Simulation summary

monoclinic Zn2Mg2Sr (space group C2/m)
functional: r²SCAN
volume of the conventional unit cell (Z = 2): 250.8 Å³

orthorhombic OsMo2B2 (space group Pnnm)
functional: r²SCAN
volume of the conventional unit cell: 221.8 Å³
number of atoms in the cell: 20

trigonal AuInSb2 (space group P3m1)
functional: PET-OMat-S (machine-learned potential)
volume of the conventional unit cell (Z = 1): 132.3 Å³

Ce3Al4Si6 (space group P-3m1)
functional: r²SCAN
volume of the conventional unit cell: 272.9 Å³
number of formula units Z: 1
volume per atom: 20.99 Å³

Cd2AsCl (space group P3m1)
functional: PBE
volume of the conventional unit cell: 124.1 Å³
number of formula units Z: 1

cubic Sc3MgC (space group Pm-3m)
functional: r2SCAN-L
volume of the conventional unit cell: 96.91 Å³
number of atoms in the cell: 5

Sr2ZrPbO6 (space group Pmm2)
functional: PBEsol
volume of the conventional unit cell (Z = 1): 146.9 Å³

mawsonite (SnFe2Cu6S8)
functional: PBEsol
remark: not the ground state
volume of the conventional unit cell: 291.3 Å³
number of formula units Z: 1
volume per atom: 17.13 Å³

orthorhombic WMnB4 (space group Immm)
functional: PBEsol
volume of the conventional unit cell: 98.99 Å³
number of formula units Z: 2
volume per atom: 8.249 Å³

rhombohedral Co3Ni2CuS8 (space group R3m)
functional: r²SCAN
volume of the conventional unit cell (hexagonal axes): 620.3 Å³
number of atoms in the cell: 42

defect chalcopyrite CdAl2Se4 (space group I-4)
functional: HSE06
volume of the conventional unit cell: 367.5 Å³
number of formula units Z: 2

TiSiC2 (space group P3m1)
functional: PBEsol
volume of the conventional unit cell (Z = 1): 46.00 Å³
volume per atom: 11.50 Å³

rhombohedral HfMgO3 (space group R3c)
functional: MACE-MPA-0 (machine-learned potential)
volume of the conventional unit cell (hexagonal axes): 349.6 Å³
number of atoms in the cell: 30

tetragonal SiGe4C3 (space group I-42m)
functional: GFN1-xTB (tight binding)
volume of the conventional unit cell (16 atoms): 241.6 Å³
volume per atom: 15.10 Å³

monoclinic ZrMg3O5 (space group C2/m)
functional: r²SCAN
volume of the conventional unit cell (Z = 4): 405.7 Å³

monoclinic HgLi2GeS2Se2 (space group C2)
functional: LDA
volume of the conventional unit cell: 346.9 Å³
number of formula units Z: 2
volume per atom: 21.68 Å³